PET-OMAD-S (machine-learned potential) gives rhombohedral AgTaAs<sub>2</sub> (R-3m, No. 166) a conventional cell volume (hexagonal axes) of 215.4 Å³ and a number of atoms in the cell of 12.
DFT-PBEsol gives monoclinic HfNb<sub>2</sub>VO<sub>8</sub> (P2/m, No. 10) a conventional cell volume of 137.6 Å³, a number of formula units Z of 1 and a volume per atom of 11.47 Å³.
DFT-r2SCAN gives tetragonal YAg<sub>2</sub> (I4/mmm, No. 139) a conventional cell volume (6 atoms) of 127.3 Å³.
r²SCAN-L predicts that hexagonal CaAuSb (P6<sub>3</sub>mc, No. 186) has a unit cell volume (Z = 2) of 150.9 Å³.
DFT-r2SCAN gives rhombohedral HfMoVC<sub>2</sub> (R3m, No. 160) a conventional cell volume (hexagonal axes, 15 atoms) of 180.6 Å³.
DFT-HSE06 predicts that Ta4Pt4Al3In (P-43m) has a cell volume V (12 atoms) of 223.7 Å³ and a volume per atom of 18.64 Å³.
PBE+D3 predicts that tetragonal (S<sub>4</sub>N<sub>4</sub>)(SF<sub>2</sub>)<sub>4</sub> (I-4, No. 82) has a unit cell volume of 719.2 Å³ and a number of atoms in the cell of 40.
PET-OMat-S (machine-learned potential) gives tetragonal Pb<sub>3</sub>Cd<sub>2</sub>S<sub>5</sub> (I4/mmm, No. 139) a cell volume of 495.7 Å³ and a number of formula units Z of 2.
DFT (LDA) predicts that tetragonal SnF<sub>4</sub> (I4/mmm, No. 139) has a conventional cell volume (Z = 2) of 121.8 Å³.
r²SCAN+U predicts that KRa2Cr2F11 (I4/mmm) has a unit cell volume of 555.8 Å³, a number of formula units Z of 2 and a volume per atom of 17.37 Å³.
SevenNet-l3i5 (machine-learned potential) gives rhombohedral In<sub>4</sub>AlSb<sub>5</sub> (R3m, No. 160) a volume of the conventional unit cell (hexagonal axes, 30 atoms) of 1058 Å³ and a volume per atom of 35.27 Å³.
BLYP gives monoclinic BaPd<sub>2</sub>Sn (C2/m, No. 12) a cell volume of 224.1 Å³ and a number of formula units Z of 2.